DFT results

With DFT (r2SCAN), we obtain for the zinc beryllium oxide Zn3BeO4 (No. 31) a mh* (Fröhlich model) of 1.9 m_0 and an electron Fröhlich mass of 0.30 m_0.